First-principles data

Crystal & Symmetry & System & Functional & τ$_{4ph}$⁻¹/τ$_{tot}$⁻¹ for heat-carrying phonons at T = 300 K (HSE06, Boltzmann equation) [%] & κ-weighted median phonon MFP (HSE06, BTE, 300 K) [nm] \\
\hline
CuF$_6$Os & P-1 & temperature: 300 & HSE06 & 20.5 & 16.2 \\